| Compound | Space group | Case | Method | Remark | net magnetic moment μ [μ_B/atom] | observed |
|---|---|---|---|---|---|---|
| FeCu$_2$Ga intermetallic | Fm$\bar{3}$m | at a pressure of 6 GPa | LAK | - | 0.81 | - |
| YCo$_3$ intermetallic | R$\bar{3}$m | - | r2SCAN meta-GGA | - | 1.01 | saturation moment per atom 0.38 μB (crystalline, average Co moment) |
| L21 ErAg₂In | - | - | HSEsol | - | 0.77 | - |
| CuMo$_3$Te$_4$ (copper molybdenum telluride) | P$\bar{1}$ | - | r2SCAN+rVV10 | - | 0.00 | - |
| Fe$_2$RuI$_8$ (iron ruthenium iodide) | C2/m | - | r2SCAN+U+rVV10 | - | 0.00 | - |
| CoGe | Pnma | on the lattice of CoSi | r2SCAN meta-GGA | - | 0.22 | - |
| YFe$_2$AlC (yttrium iron aluminum carbide) | Cmcm | - | r2SCAN meta-GGA | - | 0.00 | - |
| UFeGeN | P4/nmm | - | r2SCAN meta-GGA | - | 0.99 | - |
| Sc$_2$VPt$_9$ intermetallic | P4/mmm | - | r2SCAN meta-GGA | - | 0.08 | - |
| CeMgCu$_2$ intermetallic | P6$_3$/mmc | - | r2SCAN meta-GGA | the magnetic order is undecided | 0.00 | - |
| Mg2MnNi2Ga | C2 | - | r2SCAN meta-GGA | - | 0.00 | - |
| Ag$_6$ReF$_{12}$ (silver rhenium fluoride) | R$\bar{3}$ | - | r2SCAN meta-GGA | - | 0.05 | - |
| CsIr(SO$_4$)$_2$ | P$\bar{3}$ | - | HSE06 hybrid DFT | - | 0.00 | - |
| Cr$_2$SnF$_7$ (chromium tin fluoride) | P2 | - | r2SCAN meta-GGA | the magnetic order is undecided | 0.62 | - |
| Mg5ZrAu4 | P4/mmm | - | r2SCAN meta-GGA | - | 0.00 | - |
| HfZrCo$_2$Cu$_2$Zn$_2$ | P$\bar{4}$m2 | - | HSE06 hybrid DFT | - | 0.45 | - |
| RbCaPuBr$_6$ (rubidium calcium plutonium bromide) | P$\bar{3}$1c | - | r2SCAN+rVV10 | - | 0.56 | - |
| Mn$_6$Ge$_2$P | P$\bar{6}$2m | FM | r2SCAN meta-GGA | doubtful: it relaxed to a cell whose proportions differ from the given one's by over 8% | 1.98 | - |
| PtSn$_2$V$_2$S$_{10}$ (platinum tin vanadium sulfide) | P$\bar{3}$m1 | - | sX-LDA | - | 0.13 | - |
| Fe$_2$Co$_3$Sn intermetallic | P$\bar{3}$m1 | - | r2SCAN meta-GGA | - | 1.83 | - |
| Y$_5$ZrZn$_6$ intermetallic | Cmmm | - | r2SCAN meta-GGA | - | 0.00 | - |
| Ba8IrIn2 | C2/m | - | r2SCAN meta-GGA | - | 0.18 | - |
| Zn$_2$BeTe$_3$ (zinc beryllium telluride) | P3$_1$ | - | r2SCAN+rVV10 | - | 0.00 | - |
| Rb$_3$PuO$_4$ (rubidium plutonium oxide) | P2/c | - | r2SCAN+U | - | 0.38 | - |